Calculated properties

Crystal, Symmetry, Case, Theory, Remark, Result
PdGa2F6, Fm-3m, -, DFT-LDA, -, lowest optical phonon at the zone centre (negative if imaginary) -55.18 cm⁻¹
Sc15Ru8Pt8Si(111) surface, "F-43m, no. 216", -, r2SCAN meta-GGA, -, surface energy 2.00 J/m2
Y4Sc3, "C2/m, no. 12", -, r2SCAN meta-GGA, -, computed band gap 0.00 eV
C18H14N2O4, "P-1, no. 2", -, r²SCAN+rVV10, -, field gradient Vzz (N) -7.69 ×10²¹ V/m²; field gradient's asymmetry (N) 0.23; quadrupole coupling size (N) 3.80 MHz; highest NQR line (N) 3.07 MHz
GdGaO3, Pnma, "(001) surface, ending in O over 2 O and Gd", r2SCAN meta-GGA, -, outer atoms move out from slab middle (O) -1.53 Å
Li2UAt6, P-31m, -, HSE06 hybrid DFT, -, computed band gap 2.19 eV
monoclinic ZrO2, -, Sc_Zr-F_i associate, r2SCAN meta-GGA, Sc_Zr–F_i can rearrange into a lower defect, metastable transition level above valence band (-1/-2) 0.87 eV
Sc(SH)S, I41md, (112) surface, r2SCAN meta-GGA, -, surface energy 0.51 J/m2
Ba2SrRhO6, Fm-3m, -, r2SCAN meta-GGA, -, nearest neighbours (Rh–O) 1.91 Å; nearest neighbours (Sr–O) 2.36 Å; nearest neighbours (Ba–O) 3.03 Å
LiLuC, "F-43m, no. 216", -, DFT (PBEsol), doubtful, static dielectric constant 18.1
VWRu, "P4/nmm, no. 129", -, r2SCAN meta-GGA, -, "electrons per atom (filled shells, V 3d) 3.8; band centre from the Fermi level (filled shells, V 3d) -2.46 eV; electrons per atom (filled shells, W 5d) 5.0; band centre from the Fermi level (filled shells, W 5d) -2.85 eV; electrons per atom (filled shells, Ru 4d) 7.3; band centre from the Fermi level (filled shells, Ru 4d) -3.00 eV"
Ga7AlAs8, F-43m, holes, r²SCAN + SOC, -, "highest power factor over relaxation time (with a coefficient of at least 100 microvolt per K, 300 K) 6.5 ×10¹⁰ W/(m K² s); highest power factor over relaxation time (with a coefficient of at least 100 microvolt per K, 600 K) 30 ×10¹⁰ W/(m K² s)"